DFT results

r²SCAN gives K₃LuO₈V₂ (space group P2₁/m) an energy above the convex hull of 0.0 meV per atom, an atomization energy per atom of 5.58 eV/atom and a mass per unit volume of 3.91 g cm⁻³. r2SCAN + SOC predicts that electrons in Ag₂CdS₃SeSn (space group Cm) (remark: The undoped crystal's own electrons and holes change the coefficient by 10 μV/K or more up to 10¹⁸ per cm³ at 900 K, and the second set's often at heavier doping and lower temperature too. Those values hang on the gap, and on giving electrons and holes the same relaxation time. r2SCAN usually makes a gap too narrow. HSE06 gives these bands a gap of 1.14 eV) has an absolute Seebeck coefficient S(T = 600 K) at doping level N = 1e+18 cm⁻³ of -313 μV K⁻¹, an absolute Seebeck coefficient S(T = 600 K) at doping level N = 1e+19 cm⁻³ of -146 μV K⁻¹ and an absolute Seebeck coefficient S(T = 600 K) at doping level N = 1e+20 cm⁻³ of -51 μV K⁻¹. r²SCAN gives GaTiV₄ (space group Cmmm) an interband contribution to ε2 at 3 eV of 25 and an interband contribution to ε2 at 5 eV of 9.6. r2SCAN+rVV10 predicts that Br₆Fr₂Ta (space group Fm3̄m) has an energy above the convex hull of 0.0 meV per atom, a mass per unit volume of 5.82 g cm⁻³ and a DFT+SOC formation energy of -1.541 eV/atom.